First-principles data

Tl3InCl6 in P42/m was studied in r2SCAN+rVV10, where its Bader partial charge averaged over Tl sites equals 0.77 e, its Bader partial charge averaged over In sites equals 1.74 e and its Bader partial charge averaged over Cl sites equals -0.68 e.

Within r2SCAN meta-GGA, Ru2FeNb in Fm-3m, No. 225 is found to have a Bader partial charge averaged over Nb sites of 1.29 e, a Bader partial charge averaged over Fe sites of 0.49 e and a Bader partial charge averaged over Ru sites of -0.89 e.

La3Pt2Ga3 in P-62m was studied in r2SCAN meta-GGA, where its Bader partial charge averaged over La sites equals 1.46 e, its Bader partial charge averaged over Pt sites equals -1.46 e and its Bader partial charge averaged over Ga sites equals -0.49 e.

Within r2SCAN meta-GGA, Pd2AlBi in P4/mmm is found to have a Bader partial charge averaged over Pd sites of -1.05 e, a Bader partial charge averaged over Al sites of 1.86 e and a Bader partial charge averaged over Bi sites of 0.23 e.

Within r2SCAN meta-GGA, Zn2AgPd in P4/mmm, No. 123 is found to have a Bader partial charge averaged over Pd sites of -0.54 e, a Bader partial charge averaged over Ag sites of -0.26 e and a Bader partial charge averaged over Zn sites of 0.40 e.

Within r2SCAN meta-GGA, GaMn4Mo in F-43m, No. 216 is found to have a Bader partial charge averaged over Mo sites of 0.20 e, a Bader partial charge averaged over Mn sites of -0.05 e and a Bader partial charge averaged over Ga sites of 0.01 e.

BaMn2AsN2 in P-1 was studied in r2SCAN meta-GGA, where its Bader partial charge averaged over Ba sites equals 1.52 e, its Bader partial charge averaged over Mn sites equals 1.01 e, its Bader partial charge averaged over As sites equals -0.97 e and its Bader partial charge averaged over N sites equals -1.29 e.

IrNiCo2Sc4 in R-3m, No. 166 was studied in r2SCAN meta-GGA, where its Bader partial charge averaged over Sc sites equals 1.51 e, its Bader partial charge averaged over Co sites equals -1.09 e, its Bader partial charge averaged over Ni sites equals -1.53 e and its Bader partial charge averaged over Ir sites equals -2.31 e.

Within r2SCAN+rVV10, C9H13Cl3N2O in P-1, No. 2 is found to have a Bader partial charge averaged over C sites of 0.33 e, a Bader partial charge averaged over H sites of 0.11 e, a Bader partial charge averaged over O sites of -1.27 e, a Bader partial charge averaged over N sites of -1.23 e and a Bader partial charge averaged over Cl sites of -0.25 e.

cubic cesium calcium chloride was studied in r2SCAN+rVV10, where its Bader partial charge averaged over Cs sites equals 0.88 e, its Bader partial charge averaged over Ca sites equals 1.59 e and its Bader partial charge averaged over Cl sites equals -0.82 e.

Within r2SCAN meta-GGA, WMnFe in Imma is found to have a Bader partial charge averaged over W sites of 0.18 e, a Bader partial charge averaged over Mn sites of 0.08 e and a Bader partial charge averaged over Fe sites of -0.26 e.

KYbB4H16 in C2/c, No. 15 was studied in r2SCAN meta-GGA, where its Bader partial charge averaged over K sites equals 0.89 e, its Bader partial charge averaged over Yb sites equals 2.00 e, its Bader partial charge averaged over B sites equals 1.76 e and its Bader partial charge averaged over H sites equals -0.62 e.